First-principles data

According to HISS, AlB5P5As (space group Pm) has a unit cell volume (12 atoms) of 157.4 Å³.
According to vdW-DF-C09, rhombohedral HfTi3CrC5 (hafnium titanium chromium carbide) (space group R3m) has a unit cell volume (hexagonal axes) of 302.2 Å³ and a number of atoms in the cell of 30.
At the HSE06 level, tetragonal As1 O4 Sb1 (space group I41/a) shows a unit cell volume of 290.1 Å³ and a number of atoms in the cell of 24.
At the LDA level, tetragonal ZrO2 shows a unit cell volume of 65.09 Å³ and a number of formula units Z of 2.
According to PBE, zincblende BeSe (space group F-43m) has a unit cell volume of 138.8 Å³ and a number of formula units Z of 4.
At the Tersoff (force field) level, rhombohedral Ge4 Si1 (space group R-3m) shows a unit cell volume (hexagonal axes, 30 atoms) of 662.2 Å³ and a volume per atom of 22.07 Å³.
At the PBEsol level, rhombohedral MgZnO2 (magnesium zinc oxide) (space group R3m) shows a unit cell volume (hexagonal axes) of 142.3 Å³ and a number of formula units Z of 3.
According to r2SCAN, orthorhombic Al1 As3 Ga3 N1 (space group Pmm2) has a unit cell volume of 155.4 Å³ and a number of formula units Z of 1.
According to PBEsol, ZrTa5CN5 (space group P3m1) has a unit cell volume of 129.0 Å³ and a number of atoms in the cell of 12.
At the PBEsol level, HfZrCN (space group R3m) shows a unit cell volume (hexagonal axes) of 144.5 Å³, a number of formula units Z of 3 and a volume per atom of 12.04 Å³.
According to HSE06, tetragonal NaLaO2 (sodium lanthanum oxide) (space group I41/amd) has a unit cell volume (16 atoms) of 262.6 Å³ and a volume per atom of 16.41 Å³.
At the optB88-vdW level, orthorhombic intermetallic Cu6AlSn (space group Pmm2) shows a unit cell volume (8 atoms) of 108.3 Å³.
According to r2SCAN+rVV10, Mn3Fe2Cl12 (space group R-3) has a unit cell volume (hexagonal axes, 51 atoms) of 1074 Å³.
According to PBEsol, trigonal V2PdAgS4 (vanadium palladium silver sulfide) (space group P-3m1) has a unit cell volume (Z = 1) of 126.1 Å³.
At the PBE level, trigonal intermetallic AuNiSnBi (space group P3m1) shows a unit cell volume of 88.31 Å³ and a number of atoms in the cell of 4.
At the PBEsol level, FePd (space group P63/mmc) shows a unit cell volume (4 atoms) of 53.29 Å³.